First-principles data

- NiC2N2S2 (C2/m): BEEF-vdW cell volume V 242.0 Å³, number of atoms in the cell 14, volume per atom 17.29 Å³
- AgF6Fr2Ho (No. 225): r2SCAN meta-GGA cell volume V (40 atoms) 796.4 Å³
- Ca6Cu2N4OS (No. 139): r2SCAN meta-GGA unit cell volume 457.2 Å³, number of formula units Z 2
- Pb3CdI8 (R-3m): r2SCAN+rVV10 unit-cell volume (hexagonal axes, Z = 3) 1458 Å³
- tellurium(VI) oxide (No. 58): optB86b-vdW unit cell volume 193.3 Å³, number of atoms in the cell 16
- Nb2Ni4Si8TiZr (No. 107): SevenNet-l3i5 (machine-learned potential) unit cell volume 450.3 Å³, number of formula units Z 2
- Co2IrMoSi5 (No. 8): MACE-MPA-0 (machine-learned potential) volume of the unit cell 260.0 Å³, number of formula units Z 2
- Ag2CdS4Si (No. 7): r2SCAN+rVV10 cell volume V 351.2 Å³, number of atoms in the cell 16
- Cl4MgSr (No. 123): DFT (PBE) unit-cell volume 151.6 Å³, number of formula units Z 1
- DyIr2Si2 (No. 139): r2SCAN meta-GGA volume of the conventional unit cell 163.2 Å³, number of formula units Z 2
- CdCeNi4 (No. 216): DFT (PBE) unit cell volume (24 atoms) 356.0 Å³, volume per atom 14.83 Å³
- B1 tantalum(IV) carbide: r2SCAN meta-GGA unit cell volume 89.04 Å³, number of formula units Z 4
- M′-type neodymium orthotantalate: DFT (PBEsol) unit cell volume (12 atoms) 155.2 Å³
- Ba3ZnMoO7 (Cmcm): r2SCAN meta-GGA unit cell volume 710.4 Å³, number of atoms in the cell 48
- AsCr2HK2O10 (No. 144): r2SCAN+rVV10 volume of the unit cell (Z = 3) 717.1 Å³
- KMgAuSe2 (P2/c): MS1 cell volume V (Z = 2) 283.4 Å³, volume per atom 28.34 Å³